## Ba3SnN (Pm-3m)
PET-OMAD-S (machine-learned potential) results
volume of the conventional unit cell (Z = 1): 165.0 Å³
volume per atom: 32.99 Å³

## lead sulfite (#62)
SevenNet-l3i5 (machine-learned potential) results
volume of the conventional unit cell: 310.3 Å³
number of formula units Z: 4
volume per atom: 15.51 Å³

## TiSnS3Se (Pm)
PBE+D3(BJ) results
volume of the conventional unit cell (Z = 1): 127.4 Å³

## AgZn<sub>2</sub>AlO<sub>4</sub> (#121)
PBEsol results
unit-cell volume: 193.3 Å³
number of formula units Z: 2

## MgSc<sub>3</sub>Pt<sub>2</sub> (#123)
r2SCAN results
unit cell volume: 115.6 Å³
number of atoms in the cell: 6

## BaSe2S (P-421m)
HSE06 results
unit-cell volume: 224.1 Å³
number of formula units Z: 2
volume per atom: 28.02 Å³

## TiTa<sub>2</sub>N<sub>3</sub> (#139)
PBEsol results
conventional cell volume: 121.8 Å³
number of atoms in the cell: 12

## B<sub>2</sub>NP (#164)
rev-vdW-DF2 results
unit cell volume (4 atoms): 31.31 Å³

## RuCd<sub>2</sub>Al (#6)
MACE-MPA-0 (machine-learned potential) results
unit-cell volume (8 atoms): 159.4 Å³

## RhCu<sub>2</sub> (#164)
BEEF-vdW results
unit cell volume (3 atoms): 39.47 Å³

## HfZr<sub>5</sub>N<sub>2</sub> (#5)
PET-OMat-S (machine-learned potential) results
volume of the unit cell (16 atoms): 289.8 Å³

## copper (#191)
r2SCAN results
unit cell volume: 34.92 Å³
number of atoms in the cell: 3

## Ba<sub>2</sub>LaTaO<sub>6</sub> (#12)
LDA results
unit cell volume: 309.7 Å³
number of atoms in the cell: 20

## FrScSe<sub>2</sub> (#166)
HISS results
unit cell volume (hexagonal axes): 357.0 Å³
number of atoms in the cell: 12

## MgB<sub>2</sub>C<sub>2</sub> (#58)
PBEsol results
conventional cell volume (Z = 2): 91.54 Å³

## Mg<sub>5</sub>AgAu<sub>4</sub> (#123)
r2SCAN results
volume of the unit cell: 175.9 Å³
number of formula units Z: 1

## PtNi2Ge3 (P4/mmm)
PET-OMat-S (machine-learned potential) results
unit cell volume (Z = 1): 85.21 Å³
volume per atom: 14.20 Å³

## double perovskite Ba2CdWO6
r2SCAN results
unit cell volume (40 atoms): 584.8 Å³
volume per atom: 14.62 Å³

## Mg<sub>2</sub>PtPd<sub>3</sub> (#65)
MACE-MPA-0 (machine-learned potential) results
unit cell volume (Z = 2): 191.0 Å³

## molybdenum disilicide (#191)
revPBE results
unit cell volume: 42.64 Å³
number of atoms in the cell: 3
volume per atom: 14.21 Å³

## Sn4As3 (R-3m)
PBE results
conventional cell volume (hexagonal axes, Z = 3): 560.3 Å³

## LaCu<sub>2</sub>As<sub>2</sub>O<sub>4</sub>Te<sub>2</sub> (#12)
r2SCAN results
cell volume V (22 atoms): 427.7 Å³

## hafnium diselenide (#62)
HSE06 results
volume of the unit cell: 248.1 Å³
number of formula units Z: 4

## 3R-niobium diselenide
HSE06+D3(BJ) results
volume of the conventional unit cell (hexagonal axes): 181.9 Å³
number of formula units Z: 3